First-principles data

crystal	symmetry	system	theory	remark	result
ZnIn2TeS3	P1	electrons in the conduction band	r2SCAN+SOC	-	maximum PF/τ at 600 K with a Seebeck coefficient of at least 100 μV/K in magnitude 4.7 ×10¹⁰ W/(m K² s); maximum PF/τ at 900 K with a Seebeck coefficient of at least 100 μV/K in magnitude 9.7 ×10¹⁰ W/(m K² s)
silver niobium sulfide (AgNbS3)	Cmcm	electrons in the conduction band	HSE06+SOC	-	maximum PF/τ at 300 K with a Seebeck coefficient of at least 100 μV/K in magnitude 3.1 ×10¹⁰ W/(m K² s); maximum PF/τ at 600 K with a Seebeck coefficient of at least 100 μV/K in magnitude 8.7 ×10¹⁰ W/(m K² s); maximum PF/τ at 900 K with a Seebeck coefficient of at least 100 μV/K in magnitude 20 ×10¹⁰ W/(m K² s)
rock-salt NdN	-	hole-type charge carriers	r2SCAN+SOC	The undoped crystal's own electrons and holes change the coefficient by 10 μV/K or more up to 10¹⁹ per cm³ at 300 K, up to 10²⁰ at 600 K and up to 10²⁰ at 900 K, and the second set's often at heavier doping and lower temperature too. Those values, of which some even have their sign reversed, hang on the gap, and on giving electrons and holes the same relaxation time. r2SCAN usually makes a gap too narrow. In the DFT code and without spin-orbit coupling, HSE06 gives these bands a gap of 0.58 eV	maximum PF/τ at 300 K with a Seebeck coefficient of at least 100 μV/K in magnitude 27 ×10¹⁰ W/(m K² s)
bismuth magnesium oxide (BiMgO3)	P21/c	electrons in the conduction band	r2SCAN+SOC	-	maximum PF/τ at 300 K with a Seebeck coefficient of at least 100 μV/K in magnitude 10 ×10¹⁰ W/(m K² s)
lanthanum yttrium chromium nitride (LaYCrN4)	P21/m	electrons in the conduction band	r2SCAN+SOC	-	(PF/τ)_max (300 K) 9.0 ×10¹⁰ W/(m K² s); (PF/τ)_max (600 K) 20 ×10¹⁰ W/(m K² s); (PF/τ)_max (900 K) 28 ×10¹⁰ W/(m K² s)
barium calcium oxide (BaCa2O3)	P-3m1	electrons in the conduction band	HSE06+SOC	-	(PF/τ)_max (300 K) 12 ×10¹⁰ W/(m K² s); (PF/τ)_max (600 K) 34 ×10¹⁰ W/(m K² s); (PF/τ)_max (900 K) 57 ×10¹⁰ W/(m K² s)
BiAuOS	C2/m	electrons in the conduction band	HSE06+SOC	-	maximum PF/τ at 300 K with a Seebeck coefficient of at least 100 μV/K in magnitude 1.8 ×10¹⁰ W/(m K² s)
silver indium sulfide (AgIn5S8)	F-43m	electrons in the conduction band	HSE06+SOC	-	(PF/τ)_max (300 K) 1.5 ×10¹⁰ W/(m K² s); (PF/τ)_max (600 K) 4.0 ×10¹⁰ W/(m K² s); (PF/τ)_max (900 K) 7.2 ×10¹⁰ W/(m K² s)
indium gallium aluminum antimonide (InGaAlSb3)	Imm2	electrons in the conduction band	r2SCAN+SOC	The undoped crystal's own electrons and holes change the coefficient by 10 μV/K or more up to 10¹⁸ per cm³ at 900 K, and the second set's often at heavier doping and lower temperature too. Those values hang on the gap, and on giving electrons and holes the same relaxation time. r2SCAN usually makes a gap too narrow. HSE06 gives these bands a gap of 0.72 eV	(PF/τ)_max (300 K) 14 ×10¹⁰ W/(m K² s); (PF/τ)_max (600 K) 35 ×10¹⁰ W/(m K² s); (PF/τ)_max (900 K) 58 ×10¹⁰ W/(m K² s)
chalcopyrite AgInSe2	I-42d	holes	r2SCAN+SOC	The undoped crystal's own electrons and holes change the coefficient by 10 μV/K or more up to 10¹⁸ per cm³ at 600 K and up to 10¹⁹ at 900 K, and the second set's often at heavier doping and lower temperature too. Those values, of which some even have their sign reversed, hang on the gap, and on giving electrons and holes the same relaxation time. r2SCAN usually makes a gap too narrow. HSE06 gives these bands a gap of 0.90 eV	maximum PF/τ at 300 K with a Seebeck coefficient of at least 100 μV/K in magnitude 6.5 ×10¹⁰ W/(m K² s)
lanthanum oxide (La2O3)	R-3c	electrons in the conduction band	r2SCAN+SOC	-	maximum PF/τ at 300 K with a Seebeck coefficient of at least 100 μV/K in magnitude 3.3 ×10¹⁰ W/(m K² s); maximum PF/τ at 600 K with a Seebeck coefficient of at least 100 μV/K in magnitude 11 ×10¹⁰ W/(m K² s)
Ba(ClO3)2·H2O	C2/c	electrons	HSE06+SOC	-	(PF/τ)_max (300 K) 16 ×10¹⁰ W/(m K² s); (PF/τ)_max (600 K) 28 ×10¹⁰ W/(m K² s); (PF/τ)_max (900 K) 33 ×10¹⁰ W/(m K² s)
ZnGa2Se4	P-42m	electrons	r2SCAN+SOC	-	(PF/τ)_max (300 K) 3.6 ×10¹⁰ W/(m K² s); (PF/τ)_max (600 K) 13 ×10¹⁰ W/(m K² s); (PF/τ)_max (900 K) 28 ×10¹⁰ W/(m K² s)
alpha-SrSiO3	C2/c	electrons	HSE06+SOC	-	(PF/τ)_max (300 K) 2.8 ×10¹⁰ W/(m K² s); (PF/τ)_max (600 K) 7.9 ×10¹⁰ W/(m K² s); (PF/τ)_max (900 K) 14 ×10¹⁰ W/(m K² s)
ZrRhSb	F-43m	electrons	HSE06+SOC	-	(PF/τ)_max (300 K) 19 ×10¹⁰ W/(m K² s); (PF/τ)_max (600 K) 54 ×10¹⁰ W/(m K² s); (PF/τ)_max (900 K) 92 ×10¹⁰ W/(m K² s)
calcium chromium nitride (Ca3CrN4)	Pnma	hole-type charge carriers	r2SCAN+SOC	-	(PF/τ)_max (300 K) 7.7 ×10¹⁰ W/(m K² s); (PF/τ)_max (600 K) 17 ×10¹⁰ W/(m K² s); (PF/τ)_max (900 K) 22 ×10¹⁰ W/(m K² s)
KLa2NbO6	C2/m	holes	r2SCAN+SOC	The holes are so heavy that they may hop rather than move in bands, which the calculation assumes	(PF/τ)_max (300 K) 12 ×10¹⁰ W/(m K² s); (PF/τ)_max (600 K) 13 ×10¹⁰ W/(m K² s); (PF/τ)_max (900 K) 12 ×10¹⁰ W/(m K² s)
Ba3WO6	C2/m	electrons	HSE06+SOC	-	(PF/τ)_max (300 K) 9.6 ×10¹⁰ W/(m K² s); (PF/τ)_max (600 K) 28 ×10¹⁰ W/(m K² s); (PF/τ)_max (900 K) 42 ×10¹⁰ W/(m K² s)
Ag3MoO3F3	R3	electrons in the conduction band	HSE06+SOC	-	(PF/τ)_max (300 K) 12 ×10¹⁰ W/(m K² s); (PF/τ)_max (600 K) 22 ×10¹⁰ W/(m K² s); (PF/τ)_max (900 K) 29 ×10¹⁰ W/(m K² s)
sodium thulium sulfide (NaTmS2)	R-3m	hole-type charge carriers	HSE06	-	(PF/τ)_max (300 K) 15 ×10¹⁰ W/(m K² s); (PF/τ)_max (600 K) 41 ×10¹⁰ W/(m K² s); (PF/τ)_max (900 K) 66 ×10¹⁰ W/(m K² s)
SiO2	I-42d	electrons in the conduction band	r2SCAN+SOC	-	(PF/τ)_max (300 K) 3.1 ×10¹⁰ W/(m K² s); (PF/τ)_max (600 K) 8.7 ×10¹⁰ W/(m K² s); (PF/τ)_max (900 K) 16 ×10¹⁰ W/(m K² s)
SnTeSe4	C2/m	electrons in the conduction band	HSE06+SOC	-	maximum PF/τ at 300 K with a Seebeck coefficient of at least 100 μV/K in magnitude 8.9 ×10¹⁰ W/(m K² s)
paraelectric LiNbO3	R-3c	holes	r2SCAN+SOC	-	(PF/τ)_max (300 K) 24 ×10¹⁰ W/(m K² s); (PF/τ)_max (600 K) 44 ×10¹⁰ W/(m K² s); (PF/τ)_max (900 K) 56 ×10¹⁰ W/(m K² s)
scandium osmium chloride (Sc4OsCl4)	C2/c	hole-type charge carriers	HSE06+SOC	-	(PF/τ)_max (300 K) 8.9 ×10¹⁰ W/(m K² s); (PF/τ)_max (600 K) 14 ×10¹⁰ W/(m K² s); (PF/τ)_max (900 K) 19 ×10¹⁰ W/(m K² s)